Computed values

Compound; Space group; Functional; mh* (∥ b) [m₀]; Hole effective mass along [100] [m₀]; Effective hole mass along the ab-plane normal [m₀]
Na2NdPmTe4; P2/m; r2SCAN+rVV10; 0.51; 0.51; 1.4